Simulation summary

Compound	Space group	lab value	Theory	Bulk modulus K [GPa]
Ne	Fm-3m, #225	Ne (solid, Fm-3m): bulk modulus 1.11 GPa (4 K)	HSE06+D3	5
hcp Ni	P6_3/mmc, #194	Ni (Fm-3m): bulk modulus 177.3 GPa (293 K, unmagnetised, soft)	r2SCAN meta-GGA	215
InGa2N3	Cmc21	-	r2SCAN meta-GGA	176
LuZrO3F	P2_1, #4	-	r2SCAN meta-GGA	182
Ba5SnS6	C2/m, #12	-	r2SCAN+rVV10	48
BaCaPd2Ga2	P-3m1	-	r2SCAN meta-GGA	58
AlP3O9	Cc	-	r2SCAN meta-GGA	76
MgB9N	R-3m	-	r2SCAN meta-GGA	216